First-principles data

| formula | space group | experiment | functional | result |
|---|---|---|---|---|
| tetragonal Ru2TaIn | P4/mmm, No. 123 | - | r2SCAN meta-GGA | E_above_hull 16 meV/atom; cohesion energy 6.15 eV per atom; total DOS at the Fermi energy 0.27 per eV per atom; bare electronic specific heat coefficient γ 2.52 mJ/(mol K²); mass density 12.85 g/cm³; formation enthalpy with spin-orbit coupling -0.421 eV per atom |
| tetragonal Zr5Fe4Rh | P4/mmm, No. 123 | - | r2SCAN meta-GGA | E_above_hull 92 meV/atom; cohesion energy 5.46 eV per atom; total DOS at the Fermi energy 0.73 per eV per atom; bare electronic specific heat coefficient γ 17.1 mJ/(mol K²); mass density 7.71 g/cm³ |
| trigonal Re2MoSe4Te2 | P3m1, No. 156 | - | PBEsol+DMFT | electronic specific heat coefficient 10.962 mJ/(mol K²) |
| ZrTe5 | Cmcm | density = 6.079 g/cm³ (298 K, pycnometry) | r2SCAN+rVV10 | E_above_hull 0.0 meV/atom; cohesion energy 3.66 eV per atom; total DOS at the Fermi energy 0.03 per eV per atom; bare electronic specific heat coefficient γ 0.36 mJ/(mol K²); mass density 5.95 g/cm³; formation enthalpy with spin-orbit coupling -0.568 eV per atom |
| cubic BaAgAu4 | F-43m, No. 216 | - | r2SCAN meta-GGA | E_above_hull 82 meV/atom; cohesion energy 3.48 eV per atom; total DOS at the Fermi energy 0.47 per eV per atom; bare electronic specific heat coefficient γ 6.60 mJ/(mol K²); mass density 13.22 g/cm³; formation enthalpy with spin-orbit coupling -0.387 eV per atom |
| tetragonal MnCuAs | P4/nmm | - | r2SCAN meta-GGA | molar heat capacity at constant volume at 50 K 26.4 J/(mol K); molar heat capacity at constant volume at 100 K 53.1 J/(mol K); molar heat capacity at constant volume at 200 K 68.1 J/(mol K); molar heat capacity at constant volume at 298 K 71.7 J/(mol K); molar heat capacity at constant volume at 600 K 74.1 J/(mol K); molar heat capacity at constant volume at 1000 K 74.4 J/(mol K) |
| tetragonal TaAlCo4Mo2 | P-4m2, No. 115 | - | PBEsol+DMFT | electronic specific heat coefficient 2.392 mJ/(mol K²) |
| rutile VO2 | - | VO2 (P21/c): standard entropy = 51 J/(mol K) (298 K) | r2SCAN+U | S_vib(50 K) 1.5 J/(mol K); S_vib(100 K) 8.7 J/(mol K); S_vib(200 K) 29.4 J/(mol K); S_vib(298 K) 49.2 J/(mol K); S_vib(600 K) 93.6 J/(mol K); S_vib(1000 K) 129.9 J/(mol K) |